Computed values

film of GaAs (110) on AlInP₂ (100) [zincblende (110)] / r²SCAN+rVV10 / interfacial work of separation 1.96 J/m² / minimum atom–atom separation across the interface 2.36 Å / interface dipole energy -0.06 eV
I4/mmm In(001) on Pm-3n W(100) / r²SCAN+rVV10 / interfacial work of separation 2.94 J/m² / closest atomic contact across the interface 2.79 Å / contact potential difference Φ(In) − Φ(W) -0.488 eV
film of Ba₂CaWO₆ (110) on Rh₂S₃ (100) / r²SCAN+rVV10 / interfacial work of separation 1.36 J/m² / closest atomic contact across the interface 2.13 Å / interface dipole potential -2.44 eV
film of ScGe (010) on VS₄ (11-1) / r²SCAN+rVV10 (remark: this method failed a lab check: work of separation) / interfacial work of separation 1.61 J/m²
film of TaN (10-11) [P-6m2] on Bi₂Te₃ (0001) / r²SCAN+rVV10 (remark: this method failed a lab check: work of separation) / interfacial work of separation 2.08 J/m²
film of Sb₂Te₃ (0001) on cubic ZrO₂ (111) / r²SCAN+rVV10 / interfacial work of separation 0.31 J/m² / closest atomic contact across the interface 3.25 Å / interface dipole potential 0.03 eV
CoAl(110) on N-ended TaN(11−21) (ε-TaN structure) / r²SCAN+rVV10 / interfacial work of separation 3.02 J/m² / work of adhesion Wad (at most 2γ_metal) 3.02 J/m² / wetting angle θ 83 deg / interfacial distance 1.36 Å
film of MnIr (112) on CoSi₂ (110) / r²SCAN+rVV10 / interfacial work of separation 4.20 J/m² / closest atomic contact across the interface 2.36 Å / contact potential difference Φ(MnIr) − Φ(CoSi₂) -0.69 eV
film of ScPd₃ (100) on Cu₂ZnSnSe₄ (100) / r²SCAN+rVV10 (remark: this method failed a lab check: work of separation) / interfacial work of separation 2.07 J/m²
F-43m ZnS(110) on P-4m2 InGaP2(001) [zincblende (100)] / r²SCAN+rVV10 / interfacial work of separation 0.55 J/m² / closest atomic contact across the interface 2.26 Å / interface dipole potential 0.60 eV
film of BiO₂ (100) on SeO₂ (100) / r²SCAN+rVV10 / interfacial work of separation 0.17 J/m² / closest atomic contact across the interface 3.00 Å / interface dipole potential -0.29 eV
Rh (001)/La₂SiO₅ (100) / r²SCAN+rVV10 (remark: this method failed a lab check: a work of adhesion's change between two substrates) / interfacial work of separation 1.52 J/m² / work of adhesion Wad (at most 2γ_metal) 1.52 J/m² / wetting angle θ 120 deg